DFT results

PW91 run on Nb2WCN2 (P3m1) finished: density of electronic states g(E) within roughly 0.2 eV on either side of the Fermi level = 0.193 states/eV per atom
GGA-PBEsol run on delta-TiH2 (Fm-3m, #225) finished: density of electronic states g(E) within roughly 0.2 eV on either side of the Fermi level = 0.562 states/eV per atom, ⟨vF⟩ = 1.947 10⁵ m/s
GGA-PBE run on trigonal C2 Ta1 V1 (P3m1, #156), lattice parameters set to TaSiC2 values finished: density of electronic states g(E) within roughly 0.2 eV on either side of the Fermi level = 0.807 states/eV per atom, ⟨vF⟩ = 3.105 10⁵ m/s
GGA-PBE run on B2 PdCu, biaxially strained by +1.2% in the (001) plane (remark: doubtful) finished: density of electronic states g(E) within roughly 0.2 eV on either side of the Fermi level = 0.684 states/eV per atom
DFT-LDA run on A15 Mo3Ga, lattice parameters set to Mo3Al values finished: density of electronic states g(E) within roughly 0.2 eV on either side of the Fermi level = 0.451 states/eV per atom
AM05 run on hexagonal close-packed Mg finished: density of electronic states g(E) within roughly 0.2 eV on either side of the Fermi level = 0.426 states/eV per atom, ħω_p (directional average) = 7.643 eV, unscreened plasma energy in the basal plane = 7.450 eV, free-carrier plasma energy in the c direction = 8.015 eV, product of resistivity and electron mean free path, averaged over directions = 9.448 10⁻¹⁶ Ω m², ρ0λ within the basal plane = 9.803 10⁻¹⁶ Ω m²
LAK run on rhombohedral In2 P1 Sb1 (R3m, #160) finished: density of electronic states g(E) within roughly 0.2 eV on either side of the Fermi level = 0.013 states/eV per atom
DFT-LDA run on cubic Ag1 Al1 Ir1 Ti1 (F-43m, #216) finished: density of electronic states g(E) within roughly 0.2 eV on either side of the Fermi level = 0.849 states/eV per atom, ⟨vF⟩ = 2.758 10⁵ m/s